Simulation summary

1. AlAs₂In₂Sb (Cm): PET-OMAD-S (machine-learned potential) unit cell volume (12 atoms) 338.6 Å³
2. Ba₂CoO₈P₂ (C2/m): PBE+U unit cell volume (Z = 2) 431.9 Å³
3. Al₃B₂N₄P (Imm2): PET-OMat-S (machine-learned potential) unit cell volume (Z = 2) 197.2 Å³
4. YAgO2 (P63/mmc): PBEsol unit cell volume 129.3 Å³, number of formula units Z 2